{"formula": "DyAsSe", "sg": "Pnma", "case": "at 300 K", "xc": "DFT-r2SCAN", "median phonon group velocity (heat-carrying modes, κ_max direction) [km s⁻¹]": 1.6, "median heat-carrier lifetime in the most thermally conductive direction [ps]": 9.7}
{"formula": "Al4SiO8", "sg": "C2/m", "case": "at T = 300 K", "xc": "DFT-r2SCAN", "median v_g (heat carriers, lowest-κ direction) [km s⁻¹]": 3.7, "median lifetime of heat-carrying phonons along the direction of lowest thermal conductivity [ps]": 11}
{"formula": "RbCr5Se8", "sg": "C2/m", "case": "at T = 300 K", "xc": "DFT-r2SCAN", "median v_g (heat carriers, lowest-κ direction) [km s⁻¹]": 1.3, "median lifetime of heat-carrying phonons along the direction of lowest thermal conductivity [ps]": 16}
{"formula": "ThHTeI", "sg": "R3m", "case": "at T = 300 K", "xc": "r2SCAN+rVV10", "median v_g (heat carriers, lowest-κ direction) [km s⁻¹]": 1.2, "median lifetime of heat-carrying phonons along the direction of lowest thermal conductivity [ps]": 92}
{"formula": "Sr2OsH6", "sg": "Fm-3m", "case": "at T = 300 K", "xc": "DFT-r2SCAN", "median speed of heat-carrying phonons [km s⁻¹]": 2.2}
{"formula": "KErO2", "sg": "R-3m", "case": "at T = 600 K", "xc": "DFT-r2SCAN", "median phonon group velocity (heat-carrying modes, κ_max direction) [km s⁻¹]": 2.4, "median heat-carrier lifetime in the most thermally conductive direction [ps]": 3.8}
{"formula": "Pd(SO4)2", "sg": "C2/m", "case": "at T = 600 K", "xc": "r2SCAN+rVV10", "median speed of heat-carrying phonons [km s⁻¹]": 2.7, "median phonon scattering time for heat-carrying modes [ps]": 1.9}
{"formula": "HoBi2O4Cl", "sg": "P4/mmm", "case": "at T = 300 K", "xc": "DFT-r2SCAN", "median v_g (heat carriers, lowest-κ direction) [km s⁻¹]": 1.2, "median lifetime of heat-carrying phonons along the direction of lowest thermal conductivity [ps]": 24}
{"formula": "ZnWO4", "sg": "C2/c", "case": "at 300 K", "xc": "r2SCAN+rVV10", "median phonon group velocity (heat-carrying modes, κ_max direction) [km s⁻¹]": 2.3, "median heat-carrier lifetime in the most thermally conductive direction [ps]": 11}
{"formula": "orthorhombic PdS2", "sg": "Pbca", "case": "at T = 600 K", "xc": "r2SCAN+rVV10", "median phonon group velocity (heat-carrying modes, κ_max direction) [km s⁻¹]": 2.9, "median heat-carrier lifetime in the most thermally conductive direction [ps]": 11}
{"formula": "Sc4SeS5", "sg": "C2/m", "case": "at T = 300 K", "xc": "DFT-r2SCAN", "median v_g (heat carriers, lowest-κ direction) [km s⁻¹]": 1.7, "median lifetime of heat-carrying phonons along the direction of lowest thermal conductivity [ps]": 18}
{"formula": "BaAu2GeSe2S2", "sg": "C2", "case": "at T = 600 K", "xc": "r2SCAN+rVV10", "median v_g (heat carriers, lowest-κ direction) [km s⁻¹]": 0.85, "median lifetime of heat-carrying phonons along the direction of lowest thermal conductivity [ps]": 6.3}